* hexagonal BaPdAs [P-6m2]: r2SCAN+rVV10 bulk modulus B 68 GPa
* Fm-3m PbF2(111) on Immm Rb2PtS2(011): r2SCAN+rVV10 interfacial work of separation 0.413 J/m^2, minimum interfacial distance 2.64 Å, interfacial dipole 1.36 eV
* a-O-La-Al (20 at.% La and 20 at.% Al, balance O), B interstitial defect (B_i), mean across sites: HSE (remark: this method failed its lab check; a learned potential made the glass) ε(3+/2+) − Ev 4.23 eV, Ec − ε(3+/2+) 1.04 eV, ε(2+/+) − Ev 3.52 eV, Ec − ε(2+/+) 1.75 eV, ε(3+/+) − Ev 3.88 eV, Ec − ε(3+/+) 1.39 eV
* orthorhombic Ag3Al5 [Cmm2]: GGA-PBEsol volume per atom 16 Å³ per atom
* tetragonal silver tungsten sulfide [I-42m]: BEEF-vdW (remark: doubtful: it relaxed to a cell whose proportions differ from the given one's by over 8%) lowest ω_opt(Γ) (< 0 if imaginary) 39.83 1/cm
* trigonal cesium hexafluorostannate [P-3m1]: r²SCAN (remark: without LO-TO splitting) ω_max(Γ) 556 1/cm
* P-4m2 AlInP2(100) [zincblende (110)] on I41/amd TaBO4(100): r2SCAN+rVV10 with HSE06 band edges valence-band offset (film minus the substrate) 3.25 eV, conduction-band offset (film minus the substrate) 0.139 eV
* trigonal SrMn2F6 [P-31m]: r2SCAN+U Pugh's ductility index (B/G) 2.89, longitudinal acoustic velocity 5.08 km/s, speed of sound (transverse waves) 2.47 km/s, average acoustic velocity 2.78 km/s, Debye temp. 333 K, κ_min 0.91 W/m·K
* C6H6Cl2FeN2S2 [C2/c], (001) surface, ending in S over H, from the bulk band edges: r2SCAN+rVV10 VBM depth below vacuum 3.7 eV
* orthorhombic Fe3Rh [Immm]: r²SCAN L* (CIELAB colour) 79, CIE 1976 a* coordinate 1, CIELAB b* 2, C* 2
* trigonal strontium tetrafluoroborate [P-3m1]: r2SCAN with spin–orbit coupling spin-orbit-induced spin splitting in the valence band 0.00 meV, valence-band spin-splitting strength αv 0.00 eV Å, CB spin splitting 0.00 meV, conduction-band spin-splitting coefficient α 0.00 eV Å
* monoclinic NbV3Pd8 [C2/m]: GGA-PBEsol lowest ω_opt(Γ) (< 0 if imaginary) 104.3 1/cm
* tetragonal Ni4Au5 [I4/mmm]: r²SCAN (remark: doubtful: it includes the strain energy of another functional's geometry) formation enthalpy 0.1 eV atom⁻¹
* triclinic C12H12AgN3O5 [P-1]: r2SCAN+rVV10 nitrogen 2p occupation number per atom 3.1, centre of gravity of the occupied N 2p states with respect to the top of the valence band -5.18 eV, hydrogen 1s occupation number per atom 0.7, centre of gravity of the occupied H 1s states with respect to the top of the valence band -6.23 eV
* tetragonal SrHfN2 [P4/nmm]: HSE calculated E_gap 2.6 eV
* interfacial P_Si in the C49-TiSi2(131)/Si(111) contact, 2D concentration of 1.3×10¹⁴ atoms per cm²: r²SCAN (remark: an idealized interface; this method failed its lab check) Schottky barrier height for electrons 0.51 eV, hole barrier height 0.27 eV